DFT (PBEsol) run on Zn5SeTe4 in I-4 finished: volume of the unit cell = 535.0 Å³, number of formula units Z = 2
r2SCAN meta-GGA run on Ta2Ru2SnTe in I-42d finished: volume of the conventional unit cell = 467.8 Å³, number of formula units Z = 4
HSEsol run on Ca2InO(OH)3 in R3m finished: cell volume (hexagonal axes, 30 atoms) = 387.6 Å³
DFT (PBEsol) run on Pb3HfSn2O9 in P4/mmm finished: unit cell volume = 204.7 Å³, number of atoms in the cell = 15
r2SCAN meta-GGA run on Ba3AgSn3 in C2/m finished: unit cell volume = 1021 Å³, number of formula units Z = 4, volume per atom = 36.46 Å³
r²SCAN+rVV10 run on Na3Ac2NpTe6 in C2/m finished: volume of the conventional unit cell (Z = 2) = 843.8 Å³, volume per atom = 35.16 Å³
r2SCAN meta-GGA run on BaSnN2 in I-42d finished: cell volume = 296.9 Å³, number of atoms in the cell = 16
MACE-MPA-0 (machine-learned potential) run on ZrRuN2 in R-3m finished: unit-cell volume (hexagonal axes) = 130.6 Å³, number of atoms in the cell = 12
DFT (PBEsol) run on HfOsP in P-62m finished: cell volume V (Z = 3) = 133.5 Å³, volume per atom = 14.83 Å³
PET-MAD-S 1.6 (machine-learned potential) run on spinel CuIn5S8 finished: cell volume V = 1233 Å³, number of formula units Z = 4
DFT (PBE) run on chalcopyrite CuAlTe2 finished: cell volume (Z = 4) = 449.3 Å³
r2SCAN meta-GGA run on La2CBr in P63/mmc finished: unit-cell volume (Z = 2) = 201.4 Å³, volume per atom = 25.17 Å³
PBE+D3 run on SnS2 in I-42d finished: cell volume (12 atoms) = 327.6 Å³, volume per atom = 27.30 Å³
r²SCAN+U run on TlCuO in P21/m finished: volume of the conventional unit cell = 457.4 Å³, number of formula units Z = 8
MACE-MPA-0 (machine-learned potential) run on Co4SiGe in Pmc21 finished: cell volume = 133.3 Å³, number of formula units Z = 2
r2SCAN meta-GGA run on Ba2CaRuSb3 in P-1 finished: unit cell volume (Z = 8) = 1847 Å³